When L12 Ni3Pd [Pm-3m] is calculated with DFT-r2SCAN, the optical absorption per unit volume of a small spherical particle in water between 400 and 700 nm is 14 μm²/μm³ and the optical absorption per unit volume of a small spherical particle in water between 700 and 1350 nm is 3.2 μm²/μm³.
When LaYAu2 [P4/mmm, tetragonal] is calculated with DFT-r2SCAN, the optical absorption per unit volume of a small spherical particle in water between 400 and 700 nm is 30 μm²/μm³ and the optical absorption per unit volume of a small spherical particle in water between 700 and 1350 nm is 6.9 μm²/μm³.
When Ba2CdGa7 [P-4m2, tetragonal] is calculated with DFT-r2SCAN, the optical absorption per unit volume of a small spherical particle in water between 400 and 700 nm is 12 μm²/μm³ and the optical absorption per unit volume of a small spherical particle in water between 700 and 1350 nm is 5.4 μm²/μm³.
We ran DFT-r2SCAN on Rh5PtZn6 [Cmmm, orthorhombic] and found that its optical absorption per unit volume of a small spherical particle in water between 400 and 700 nm is 19 μm²/μm³ and its optical absorption per unit volume of a small spherical particle in water between 700 and 1350 nm is 7.3 μm²/μm³.
We ran DFT-r2SCAN on WRh2Pt [Amm2, orthorhombic] and found that its optical absorption per unit volume of a small spherical particle in water between 400 and 700 nm is 5.8 μm²/μm³ and its optical absorption per unit volume of a small spherical particle in water between 700 and 1350 nm is 2.7 μm²/μm³.
When Ba2Zn5Ge [Cmcm, orthorhombic] is calculated with DFT-r2SCAN, the optical absorption per unit volume of a small spherical particle in water between 400 and 700 nm is 19 μm²/μm³ and the optical absorption per unit volume of a small spherical particle in water between 700 and 1350 nm is 5.0 μm²/μm³.
We ran DFT-r2SCAN on Cu6Se2S [C2/m, monoclinic] and found that its optical absorption per unit volume of a small spherical particle in water between 400 and 700 nm is 13 μm²/μm³ and its optical absorption per unit volume of a small spherical particle in water between 700 and 1350 nm is 2.8 μm²/μm³.
When La5Pd5Zn2 [C2/m, monoclinic] is calculated with DFT-r2SCAN, the optical absorption per unit volume of a small spherical particle in water between 400 and 700 nm is 21 μm²/μm³ and the optical absorption per unit volume of a small spherical particle in water between 700 and 1350 nm is 6.0 μm²/μm³.
When C18H16IS8 [P-1, triclinic] is calculated with r2SCAN+rVV10, the optical absorption per unit volume of a small spherical particle in water between 400 and 700 nm is 5.4 μm²/μm³ and the optical absorption per unit volume of a small spherical particle in water between 700 and 1350 nm is 0.42 μm²/μm³.
When Hf2Ni3Sn2 [R3m] is calculated with DFT-r2SCAN, the optical absorption per unit volume of a small spherical particle in water between 400 and 700 nm is 11 μm²/μm³ and the optical absorption per unit volume of a small spherical particle in water between 700 and 1350 nm is 4.3 μm²/μm³.
We ran DFT-r2SCAN on HfTiSi2As2 [P4mm] and found that its optical absorption per unit volume of a small spherical particle in water between 400 and 700 nm is 9.0 μm²/μm³ and its optical absorption per unit volume of a small spherical particle in water between 700 and 1350 nm is 6.3 μm²/μm³.
When YNi3Al2 [P6/mmm, hexagonal] is calculated with DFT-r2SCAN, the optical absorption per unit volume of a small spherical particle in water between 400 and 700 nm is 22 μm²/μm³ and the optical absorption per unit volume of a small spherical particle in water between 700 and 1350 nm is 5.2 μm²/μm³.
We ran DFT-r2SCAN on LaMgCuIn [F-43m, cubic] and found that its optical absorption per unit volume of a small spherical particle in water between 400 and 700 nm is 16 μm²/μm³ and its optical absorption per unit volume of a small spherical particle in water between 700 and 1350 nm is 4.6 μm²/μm³.
We ran DFT-r2SCAN on Rh3Zn2Si2 [R-3m] and found that its optical absorption per unit volume of a small spherical particle in water between 400 and 700 nm is 21 μm²/μm³ and its optical absorption per unit volume of a small spherical particle in water between 700 and 1350 nm is 7.7 μm²/μm³.
We ran r2SCAN+rVV10 on Sb8Se3 [R-3m, rhombohedral] and found that its optical absorption per unit volume of a small spherical particle in water between 400 and 700 nm is 8.0 μm²/μm³ and its optical absorption per unit volume of a small spherical particle in water between 700 and 1350 nm is 2.4 μm²/μm³.
We ran DFT-r2SCAN on YVGe [P4/nmm, tetragonal] and found that its optical absorption per unit volume of a small spherical particle in water between 400 and 700 nm is 16 μm²/μm³ and its optical absorption per unit volume of a small spherical particle in water between 700 and 1350 nm is 5.0 μm²/μm³.
When Zr2MoB6 [P6/mmm] is calculated with DFT-r2SCAN, the optical absorption per unit volume of a small spherical particle in water between 400 and 700 nm is 17 μm²/μm³ and the optical absorption per unit volume of a small spherical particle in water between 700 and 1350 nm is 5.8 μm²/μm³.